Calculated properties

* MoO₃ [Cmcm, orthorhombic]: r2SCAN+rVV10 unit cell volume 195.5 Å³, number of formula units Z 4
* YRu₂GeP [I4mm, tetragonal]: PET-OMAD-S (machine-learned potential) unit cell volume (10 atoms) 162.2 Å³
* Sr₄Li₄Cu₃AgO₈ [Pm, monoclinic]: SevenNet-0 (machine-learned potential) unit cell volume 297.3 Å³, number of formula units Z 1
* Mg19SiN10Te2 [P63/mmc]: r²SCAN unit cell volume (Z = 2) 945.9 Å³
* NaAgCl₂ [P4/mmm, tetragonal]: rev-vdW-DF2 unit cell volume 86.55 Å³, number of formula units Z 1
* Y₂O₃ [Pbcn, orthorhombic]: r2SCAN+D3(BJ) unit cell volume 279.6 Å³, number of formula units Z 4
* PtPd₂Zn [Pmmm, orthorhombic]: r²SCAN unit cell volume (4 atoms) 58.40 Å³, volume per atom 14.60 Å³
* Au₂HgAs₂ [C2/m, monoclinic]: r2SCAN+rVV10 unit cell volume (10 atoms) 229.8 Å³